DFT results

compound & space group & method & net magnetization [μB per atom] \\
\hline
Ti-Ir-Ga compound Ti2IrGa3 & P63/mmc & DFT (r2SCAN) & 0.33 \\